DFT results

Within BLYP, HfRh (Pm-3m) is found to have a net magnetic moment μ of 0.00 Bohr magnetons per atom.

Within DFT (r2SCAN), La12Ga6C (R-3) is found to have a net magnetic moment μ of 0.06 Bohr magnetons per atom.

Rb2LiCrBr6 (P-3m1) was studied in r²SCAN+U+rVV10, where its net magnetic moment μ equals 0.00 Bohr magnetons per atom.

Within r²SCAN+U+rVV10, NpCu3Tl2F12 (R-3m) is found to have a net magnetic moment μ of 0.11 Bohr magnetons per atom.